First-principles data

* C8H5KO4 in Pca21: r2SCAN+rVV10 elastic constant C44 5.7 GPa, elastic constant C55 8.9 GPa, elastic constant C66 10.0 GPa
* Al2CuSe3S in P1: DFT-r2SCAN elastic constant C45 -1.1 GPa, elastic constant C46 -0.9 GPa, elastic constant C56 -1.0 GPa
* Ba2AuBi in Fm-3m: r2SCAN+rVV10 elastic constant C11 66.5 GPa, elastic constant C12 19.3 GPa, elastic constant C44 14.1 GPa
* ZnCr4GeC2 in P-6m2: DFT-r2SCAN elastic constant C11 243 GPa, elastic constant C12 90.6 GPa, elastic constant C13 48.6 GPa, elastic constant C33 219 GPa, elastic constant C44 72.6 GPa
* GaLaC in C2/m: DFT-r2SCAN elastic constant C44 52.0 GPa, elastic constant C55 57.6 GPa, elastic constant C66 49.2 GPa, elastic constant C15 31.0 GPa, elastic constant C25 -9.8 GPa, elastic constant C35 3.7 GPa
* Al4CuY5 in P4/mmm: DFT-r2SCAN elastic constant C11 90.7 GPa, elastic constant C12 48.4 GPa, elastic constant C13 62.0 GPa, elastic constant C33 78.1 GPa, elastic constant C44 60.3 GPa, elastic constant C66 61.7 GPa
* Al7Ga4Y3 in C2/m: DFT-r2SCAN elastic constant C11 140 GPa, elastic constant C12 51.4 GPa, elastic constant C13 48.6 GPa, elastic constant C22 133 GPa, elastic constant C23 71.9 GPa, elastic constant C33 134 GPa
* Tm2Pd2In in P4/mbm: DFT-r2SCAN elastic constant C11 146 GPa, elastic constant C12 78.9 GPa, elastic constant C13 77.7 GPa, elastic constant C33 131 GPa, elastic constant C44 46.3 GPa, elastic constant C66 42.5 GPa
* Pd2NdO4 in I41/a: DFT-r2SCAN elastic constant C16 30.0 GPa
* TbKGeS4 in P21: r2SCAN+rVV10 and r2SCAN elastic constant C44 10.0 GPa, elastic constant C55 15.1 GPa, elastic constant C66 18.1 GPa, elastic constant C15 -9.7 GPa, elastic constant C25 0.1 GPa, elastic constant C35 0.6 GPa
* Fe7Pt6 in R-3m: DFT-r2SCAN elastic constant C11 299 GPa, elastic constant C12 161 GPa, elastic constant C13 146 GPa, elastic constant C33 412 GPa, elastic constant C44 38.7 GPa, elastic constant C14 2.9 GPa
* La8PtGe5 in I-4: DFT-r2SCAN elastic constant C16 2.9 GPa
* TiSnSe2 in R-3m: DFT-r2SCAN elastic constant C11 85.6 GPa, elastic constant C13 23.2 GPa, elastic constant C33 138 GPa, elastic constant C44 7.6 GPa
* pseudo-hollandite Cr5TlS8: DFT-r2SCAN elastic constant C11 108 GPa, elastic constant C12 31.5 GPa, elastic constant C13 39.6 GPa, elastic constant C22 154 GPa, elastic constant C23 37.9 GPa, elastic constant C33 108 GPa
* Ba6Ge2NF in P21/c: r2SCAN+rVV10 elastic constant C44 21.2 GPa, elastic constant C55 18.3 GPa, elastic constant C66 21.0 GPa, elastic constant C15 1.0 GPa, elastic constant C25 0.5 GPa, elastic constant C35 -2.8 GPa
* C2H8CdCl3N in P21/c: r2SCAN+rVV10 elastic constant C46 1.1 GPa
* In3Cu2NiZr2Hf in Amm2: DFT-r2SCAN elastic constant C11 162 GPa, elastic constant C12 105 GPa, elastic constant C13 102 GPa, elastic constant C22 210 GPa, elastic constant C23 80.3 GPa, elastic constant C33 210 GPa
* YCo3C in Pm-3m: DFT-r2SCAN elastic constant C11 307 GPa, elastic constant C12 80.9 GPa, elastic constant C44 55.6 GPa
* ZrSc2Cs2S6 in C2/m: r2SCAN+rVV10 elastic constant C44 19.0 GPa, elastic constant C55 17.8 GPa, elastic constant C66 33.4 GPa, elastic constant C15 -7.6 GPa, elastic constant C25 8.3 GPa, elastic constant C35 -0.1 GPa
* MgAuF6 in R-3: DFT-r2SCAN elastic constant C15 -3.2 GPa
* ordered Mg0.25Zn0.75S in I-42m: DFT-r2SCAN elastic constant C11 97.6 GPa, elastic constant C12 61.0 GPa, elastic constant C13 61.2 GPa, elastic constant C33 97.5 GPa, elastic constant C44 43.1 GPa, elastic constant C66 43.1 GPa
* TmO2H2Cl in P21/m: r2SCAN+rVV10 elastic constant C11 126 GPa, elastic constant C12 51.7 GPa, elastic constant C13 21.4 GPa, elastic constant C22 172 GPa, elastic constant C23 42.9 GPa, elastic constant C33 101 GPa
* MgHfIn2 in P4/mmm: DFT-r2SCAN elastic constant C11 146 GPa, elastic constant C12 40.7 GPa, elastic constant C13 53.9 GPa, elastic constant C33 150 GPa, elastic constant C44 50.9 GPa, elastic constant C66 53.7 GPa
* K8PuO6 in R-3: r2SCAN+rVV10 elastic constant C15 0.0 GPa